ordered Cs2Te0.5S2.5 (Cm); r²SCAN+rVV10; conventional cell volume (20 atoms) 692.2 Å³; volume per atom 34.61 Å³
AgCuO2 (I4122); r2SCAN meta-GGA; volume of the conventional unit cell 200.5 Å³; number of atoms in the cell 16; volume per atom 12.53 Å³
MgSnZn2O4 (Cm); DFT (PBEsol); unit cell volume (16 atoms) 209.2 Å³
Ti2Zn2NiCuAl2 (P-4m2); optB86b-vdW; cell volume 110.8 Å³; number of formula units Z 1